Crystal & Space group & System & Functional & Remark & Result \\
\hline
(101) Y3Pt4Ge6 surface & P21/m, #11 & - & r2SCAN meta-GGA & - & vacuum work function 4.15 eV \\
(101) Cs2ReO3Cl3 surface & Pnma, #62 & top layer 2 Cl, then CsCl, from the bulk band edges & r2SCAN+rVV10 & - & CBM depth below vacuum 4.25 eV \\
SbSe2 & R-3m & - & r2SCAN+rVV10 & - & CIELAB lightness L* 63; redness (a*) 2; b* -13; CIE 1976 a,b chroma 13 \\
CaGa2 & P63/mmc, #194 & - & r2SCAN + spin-orbit coupling & The undoped crystal's own electrons and holes change the coefficient by 10 μV/K or more up to 10²⁰ per cm³ at 300 K, up to 10²⁰ at 600 K and up to 10²¹ at 900 K, and the second set's often at heavier doping and lower temperature too. Those values, of which some even have their sign reversed, hang on the overlap, and on giving electrons and holes the same relaxation time. r2SCAN can close a real gap. HSE06 gives these bands no gap & intrinsic conductivity normalised by the relaxation time τ at room temperature 75 ×10¹⁸ per Ω m s; intrinsic conductivity normalised by the relaxation time τ at 600 K 78 ×10¹⁸ per Ω m s; intrinsic conductivity normalised by the relaxation time τ at 900 K 83 ×10¹⁸ per Ω m s \\
Y8C4O3 & C2/m, #12 & - & r2SCAN meta-GGA & - & solar absorptance α_s (opaque) 64 %; visible light transmittance of a 10 nm film 50 %; spectral width of the hyperbolic regime 0.00 eV; ⟨ε_2^inter⟩ (800–2500 nm) 15 \\
Hg3Zn3Se4Te2 & Cm, #8 & (100) plane strained biaxially by -1.6% & r2SCAN meta-GGA & - & average volume per atom 27.6 A^3/atom \\
FrNa2Bi & Pmmn & - & DFT (PBEsol) & without LO-TO splitting & maximum zone-center phonon frequency (no LO-TO splitting) 177 1/cm \\
PdAlCr4S8 & I-4m2, #119 & at T = 300 K & r2SCAN meta-GGA & - & median mean free path of heat-carrying phonons 120 nm; median speed of heat-carrying phonons 3.0 km s⁻¹; median heat-carrier lifetime 29 ps \\